First-principles data

Compound	Space group	System	Functional	Surface formation energy [J/m2]
LiLu₂CuSe₄(011) slab	P2₁/c, #14	-	r2SCAN meta-GGA	0.38
Pb₄SSe₃(010) slab	C2/m, #12	4.3 Å film	DFT (PBEsol)	0.27
Mg₂InSn₃(131) slab	Cmmm, #65	-	r2SCAN meta-GGA	0.40
Zr₄Pt₂C(100) slab	Fd3̄m, #227	-	r2SCAN meta-GGA	2.16